We ran r2SCAN meta-GGA on trigonal Zr4In2CN [P-3m1] and found that its electrons per atom (filled shells, C 2p) is 3.3, its band centre from the Fermi level (filled shells, C 2p) is -3.35 eV, its electrons per atom (filled shells, N 2p) is 4.0 and its band centre from the Fermi level (filled shells, N 2p) is -5.48 eV.
We ran r2SCAN meta-GGA on tetragonal Mn2FeGeN [P4/mmm] and found that its electrons per atom (filled shells, Ge 4p) is 3.4, its band centre from the Fermi level (filled shells, Ge 4p) is -3.75 eV, its electrons per atom (filled shells, N 2p) is 4.4 and its band centre from the Fermi level (filled shells, N 2p) is -6.40 eV.
We ran r2SCAN+rVV10 on cubic Fr2KTlBr6 [Fm-3m] and found that its electrons per atom (filled shells, K 3p) is 6.0, its band centre from the valence band top (filled shells, K 3p) is -11.71 eV, its electrons per atom (filled shells, Tl 6s) is 1.1, its band centre from the valence band top (filled shells, Tl 6s) is -5.55 eV, its electrons per atom (filled shells, Tl 6p) is 1.4 and its electrons per atom (filled shells, Br 4p) is 5.5.
We ran r2SCAN meta-GGA on TaRu3 [I4/mmm] and found that its electrons per atom (filled shells, Ta 5d) is 3.8, its band centre from the Fermi level (filled shells, Ta 5d) is -2.93 eV, its electrons per atom (filled shells, Ru 4d) is 7.2 and its band centre from the Fermi level (filled shells, Ru 4d) is -2.70 eV.
When tetragonal Ag4HfF10 [I4/m] is calculated with r2SCAN meta-GGA, the electrons per atom (filled shells, Ag 4d) is 9.6, the band centre from the Fermi level (filled shells, Ag 4d) is -1.78 eV, the electrons per atom (filled shells, Hf 5d) is 1.4, the band centre from the Fermi level (filled shells, Hf 5d) is -5.17 eV, the electrons per atom (filled shells, F 2p) is 5.6 and the band centre from the Fermi level (filled shells, F 2p) is -4.03 eV.
When tetragonal LaNi2Ga2 [I4/mmm] is calculated with r2SCAN meta-GGA, the electrons per atom (filled shells, Ga 4s) is 1.2, the band centre from the Fermi level (filled shells, Ga 4s) is -6.54 eV, the electrons per atom (filled shells, Ga 4p) is 2.3 and the band centre from the Fermi level (filled shells, Ga 4p) is -3.20 eV.
When CuMn2Br6 [Ibam] is calculated with r2SCAN+U+rVV10, the electrons per atom (filled shells, Cu 3d) is 9.5, the band centre from the valence band top (filled shells, Cu 3d) is -2.08 eV, the electrons per atom (filled shells, Mn 3d) is 5.2, the band centre from the valence band top (filled shells, Mn 3d) is -3.30 eV, the electrons per atom (filled shells, Br 4p) is 5.5 and the band centre from the valence band top (filled shells, Br 4p) is -2.08 eV.
When monoclinic K2UZr2Te6 [C2/m] is calculated with r2SCAN+rVV10, the electrons per atom (filled shells, K 3p) is 6.0, the band centre from the Fermi level (filled shells, K 3p) is -15.23 eV, the electrons per atom (filled shells, U 6d) is 2.4, the electrons per atom (filled shells, U 5f) is 3.0, the band centre from the Fermi level (filled shells, U 5f) is -0.93 eV and the electrons per atom (filled shells, Zr 4d) is 2.8.
When C10H10Cl2N2O2 [P21] is calculated with r2SCAN+rVV10, the electrons per atom (filled shells, N 2p) is 3.2, the band centre from the valence band top (filled shells, N 2p) is -5.92 eV, the electrons per atom (filled shells, Cl 3p) is 5.1 and the band centre from the valence band top (filled shells, Cl 3p) is -3.84 eV.
We ran r2SCAN+rVV10 on Pa2PI2 [P-3m1] and found that its electrons per atom (filled shells, Pa 6d) is 3.0, its electrons per atom (filled shells, Pa 5f) is 1.7, its band centre from the Fermi level (filled shells, Pa 5f) is -1.15 eV, its electrons per atom (filled shells, P 3p) is 3.1, its band centre from the Fermi level (filled shells, P 3p) is -3.55 eV and its electrons per atom (filled shells, I 5p) is 5.0.
We ran r2SCAN meta-GGA on tetragonal Fe2Pt3Au [P4/mmm] and found that its electrons per atom (filled shells, Fe 3d) is 6.5, its band centre from the Fermi level (filled shells, Fe 3d) is -3.46 eV, its electrons per atom (filled shells, Pt 5d) is 9.1, its band centre from the Fermi level (filled shells, Pt 5d) is -3.46 eV, its electrons per atom (filled shells, Au 5d) is 9.7 and its band centre from the Fermi level (filled shells, Au 5d) is -4.38 eV.
When MgPdPtAl [F-43m] is calculated with r2SCAN meta-GGA, the electrons per atom (filled shells, Pd 4d) is 9.5, the band centre from the Fermi level (filled shells, Pd 4d) is -3.65 eV, the electrons per atom (filled shells, Pt 5d) is 9.2, the band centre from the Fermi level (filled shells, Pt 5d) is -3.88 eV, the electrons per atom (filled shells, Al 3p) is 2.5 and the band centre from the Fermi level (filled shells, Al 3p) is -4.01 eV.
When trigonal La3Ag2In [P-3m1] is calculated with r2SCAN meta-GGA, the electrons per atom (filled shells, In 5s) is 1.2, the band centre from the Fermi level (filled shells, In 5s) is -5.39 eV, the electrons per atom (filled shells, In 5p) is 2.3 and the band centre from the Fermi level (filled shells, In 5p) is -1.32 eV.
When RbTlNpTe3 [P21/m] is calculated with r2SCAN+rVV10, the electrons per atom (filled shells, Np 5f) is 4.1, the band centre from the Fermi level (filled shells, Np 5f) is -0.84 eV, the electrons per atom (filled shells, Te 5s) is 1.7, the band centre from the Fermi level (filled shells, Te 5s) is -10.41 eV, the electrons per atom (filled shells, Te 5p) is 4.4 and the band centre from the Fermi level (filled shells, Te 5p) is -1.92 eV.
When antiperovskite Ce3AlC is calculated with r2SCAN meta-GGA, the electrons per atom (filled shells, Ce 5d) is 2.2, the band centre from the Fermi level (filled shells, Ce 5d) is -1.71 eV, the electrons per atom (filled shells, Ce 4f) is 1.1, the band centre from the Fermi level (filled shells, Ce 4f) is -0.53 eV, the electrons per atom (filled shells, Al 3p) is 2.2 and the band centre from the Fermi level (filled shells, Al 3p) is -1.03 eV.
When monoclinic Tl2BiNpS4 [P2/m] is calculated with r2SCAN+rVV10, the electrons per atom (filled shells, Tl 6s) is 1.9, the electrons per atom (filled shells, Tl 6p) is 0.9, the electrons per atom (filled shells, Bi 6s) is 2.0 and the electrons per atom (filled shells, Bi 6p) is 2.1.